First-principles data

GGA-PBEsol gives MgAuIn in F-43m a unit cell volume of 265.2 Å³, a number of formula units Z of 4 and a volume per atom of 22.10 Å³.
GGA-PBEsol gives Zn2Sn2Sb3P in C2 a unit cell volume of 456.9 Å³ and a number of formula units Z of 2.
r²SCAN predicts that Li2Ag3Zn2AlF12 in I41/a has a unit cell volume of 2002 Å³, a number of formula units Z of 8 and a volume per atom of 12.51 Å³.
r²SCAN gives SrLiTeF in P4/nmm a unit cell volume (8 atoms) of 177.0 Å³ and a volume per atom of 22.13 Å³.
r2SCAN+SOC gives W2MoSi in Ama2 a unit cell volume (Z = 4) of 235.9 Å³.
GGA-PBEsol gives PdSbTe in P213 a unit cell volume (12 atoms) of 278.5 Å³.
mBEEF gives In4Al2PAs5 in P3m1 a unit cell volume (Z = 1) of 313.1 Å³.
MACE-MPA-0 (machine-learned potential) predicts that CaPtGeH in P4/nmm has a unit cell volume (Z = 2) of 132.3 Å³ and a volume per atom of 16.54 Å³.